Compound, Space group, Theory, Result
Fe4Al3Ge, P4/mmm, PBEsol+DMFT, electronic specific heat coefficient 37.072 mJ/(mol K²)
scheelite GdVO4, -, DFT (r2SCAN), lattice vibrational entropy at 50 K 7.2 J/(mol K); lattice vibrational entropy at 100 K 29.4 J/(mol K); lattice vibrational entropy at 200 K 77.4 J/(mol K); lattice vibrational entropy at 298 K 117.6 J/(mol K); lattice vibrational entropy at 600 K 205.2 J/(mol K); lattice vibrational entropy at 1000 K 277.8 J/(mol K)
TaNbCrRu, P4mm, DFT (r2SCAN), E_hull 38 meV per atom; cohesive energy of the solid 6.27 eV atom⁻¹; density of states at the Fermi level 0.30 per eV per atom; Sommerfeld parameter γ from the bare DOS at EF 2.84 mJ/(mol K²); ρ_calc 11.69 g cm⁻³; formation energy with SOC -0.228 eV atom⁻¹
Hf2PdN, Cmcm, DFT (r2SCAN), E_hull 62 meV per atom; cohesive energy of the solid 6.67 eV atom⁻¹; density of states at the Fermi level 0.67 per eV per atom; Sommerfeld parameter γ from the bare DOS at EF 6.28 mJ/(mol K²); ρ_calc 13.26 g cm⁻³; formation energy with SOC -1.265 eV atom⁻¹
Au2SbS2, C2/m, r2SCAN+rVV10, constant-volume heat capacity at 50 K 56.5 J/(mol K); constant-volume heat capacity at 100 K 80.5 J/(mol K); constant-volume heat capacity at 200 K 106.5 J/(mol K); constant-volume heat capacity at 298 K 115.5 J/(mol K); constant-volume heat capacity at 600 K 122.0 J/(mol K); constant-volume heat capacity at 1000 K 124.0 J/(mol K)
SrMg2Pt, Cmcm, DFT (r2SCAN), E_hull 0.0 meV per atom; cohesive energy of the solid 3.37 eV atom⁻¹; density of states at the Fermi level 0.54 per eV per atom; Sommerfeld parameter γ from the bare DOS at EF 5.08 mJ/(mol K²); ρ_calc 5.52 g cm⁻³; formation energy with SOC -0.624 eV atom⁻¹
Nb2Se, C2/m, "r2SCAN, harmonic, at constant volume", isochoric heat capacity at 298 K from r2SCAN harmonic lattice dynamics 70.5 J/(mol K)
Nb5Ru6Zn, Cmmm, DFT (r2SCAN), E_hull 34 meV per atom; cohesive energy of the solid 6.26 eV atom⁻¹; density of states at the Fermi level 0.86 per eV per atom; Sommerfeld parameter γ from the bare DOS at EF 24.5 mJ/(mol K²); ρ_calc 10.26 g cm⁻³
Cu2HgSiS4, I-42m, DFT (r2SCAN), lattice vibrational entropy at 50 K 40.0 J/(mol K); lattice vibrational entropy at 100 K 95.2 J/(mol K); lattice vibrational entropy at 200 K 187.2 J/(mol K); lattice vibrational entropy at 298 K 254.4 J/(mol K); lattice vibrational entropy at 600 K 385.6 J/(mol K); lattice vibrational entropy at 1000 K 484.8 J/(mol K)
DyNi2P2, I4/mmm, PBEsol+DMFT, electronic specific heat coefficient 3.675 mJ/(mol K²)
CaLaPd2Cu2, P-3m1, DFT (r2SCAN), E_hull 51 meV per atom; cohesive energy of the solid 4.16 eV atom⁻¹; density of states at the Fermi level 0.30 per eV per atom; Sommerfeld parameter γ from the bare DOS at EF 4.26 mJ/(mol K²); ρ_calc 6.89 g cm⁻³
Mn2Ir9Zn, P4/mmm, DFT (r2SCAN), E_hull 78 meV per atom; cohesive energy of the solid 6.14 eV atom⁻¹; density of states at the Fermi level 1.03 per eV per atom; Sommerfeld parameter γ from the bare DOS at EF 29.0 mJ/(mol K²); ρ_calc 18.88 g cm⁻³; formation energy with SOC -0.145 eV atom⁻¹
Nd2CoGe2, C2/m, "r2SCAN, quasi-harmonic to first order, at constant pressure, with the electrons' part, if any", heat capacity at constant pressure at 300 K (r2SCAN) 123.5 J/(mol K)
Sr2Pd4ZnSn3, P-4m2, DFT (r2SCAN), E_hull 25 meV per atom; cohesive energy of the solid 3.83 eV atom⁻¹; density of states at the Fermi level 0.48 per eV per atom; Sommerfeld parameter γ from the bare DOS at EF 11.3 mJ/(mol K²); ρ_calc 7.54 g cm⁻³; formation energy with SOC -0.706 eV atom⁻¹
TaNbAu, P4/nmm, PBEsol+DMFT, electronic specific heat coefficient 5.328 mJ/(mol K²)
AgZnCr4Se8, F-43m, DFT (r2SCAN), E_hull 6 meV per atom; cohesive energy of the solid 3.51 eV atom⁻¹; density of states at the Fermi level 0.37 per eV per atom; Sommerfeld parameter γ from the bare DOS at EF 12.2 mJ/(mol K²); ρ_calc 5.64 g cm⁻³